Calculated properties

Tl2PbSiTe4 (No. 121)
functional: r2SCAN+rVV10
ab-plane effective electron mass: 0.73 m_0
effective mass of electrons along the crystallographic c axis: 0.33 m_0

barium yttrium niobate (No. 12)
functional: DFT (r2SCAN)
electron effective mass along the b axis: 0.68 m_0
effective mass of electrons along the crystallographic c axis: 0.70 m_0
electron effective mass m* parallel to the reciprocal axis a*: 1.3 m_0

Na3Sr3Bi2P (P-62m)
functional: r2SCAN+rVV10
ab-plane effective electron mass: 0.14 m_0
effective mass of electrons along the crystallographic c axis: 0.13 m_0

Ca2YbAsCl3 (No. 123)
functional: r2SCAN+rVV10
ab-plane effective electron mass: 0.55 m_0
effective mass of electrons along the crystallographic c axis: 0.24 m_0